We ran r²SCAN on tetragonal AgRh2Hf2 (P4/mbm, tetragonal) and found that its mean Bader charge (Hf) is 1.67 e, its mean Bader charge (Rh) is -1.49 e and its mean Bader charge (Ag) is -0.37 e.
We ran r²SCAN on cubic Os4Gd3Ge13 (Pm-3n, cubic) and found that its mean Bader charge (Gd) is 1.63 e, its mean Bader charge (Os) is -0.98 e and its mean Bader charge (Ge) is -0.08 e.
When rhombohedral Hf6O (R-3, rhombohedral) is calculated with r²SCAN, the mean Bader charge (Hf) is 0.25 e and the mean Bader charge (O) is -1.51 e.
When monoclinic Ti4YCa3O12 (Pm, monoclinic) is calculated with r2SCAN+U, the mean Bader charge (Ca) is 1.60 e, the mean Bader charge (Y) is 2.24 e, the mean Bader charge (Ti) is 2.30 e and the mean Bader charge (O) is -1.35 e.